Computed values

formula & symmetry & theory & bulk modulus [GPa] & experimental value \\
\hline
Nb2TiSe2S4 & R3m, rhombohedral & r2SCAN+rVV10 & 48 & - \\
LiLuF4 & I41/a & PBE+D3 & 87 & bulk modulus 85 GPa (tetragonal I4_1/a, Birch-Murnaghan fit to experimental P-V data) \\
RuCrNb2 & Fm-3m, cubic & r2SCAN meta-GGA & 238 & - \\
Pt7Rh4Ru & P-3m1, trigonal & HSE06 hybrid DFT & 287 & - \\
M-Ta3LiO8 & - & r2SCAN meta-GGA & 120 & - \\
Ca3Mg2Ni13 & R-3m & r2SCAN+rVV10 & 125 & - \\
ZnLaSi & P4/nmm, tetragonal & HISS & 55 & - \\
rubidium barium orthophosphate & Pnma, orthorhombic & r2SCAN meta-GGA & 59 & - \\
Ir2BeAl & Fm-3m & r2SCAN meta-GGA & 258 & - \\
SnCuP2 & I-42d, tetragonal & PET-MAD-S 1.6 (machine-learned potential) & 76 & - \\
Tl2MgNiAl4F18 & P-1 & r2SCAN meta-GGA & 56 & - \\
Cu3GaTe4 & I-42m & r2SCAN meta-GGA & 58 & - \\
Mo2Ta2CN & P-3m1, trigonal & HSE06 hybrid DFT & 287 & - \\
PtCo2Fe & P4/mmm, tetragonal & EAM (force field) & 182 & - \\
Ba6LaY(BO3)6 & R-3 & r2SCAN meta-GGA & 71 & - \\
AlNi6Si & Fm-3m, cubic & r2SCAN meta-GGA & 221 & - \\